Simulation summary

## L21 Mn2VGa
B3LYP results
volume of the unit cell: 243.5 Å³
number of formula units Z: 4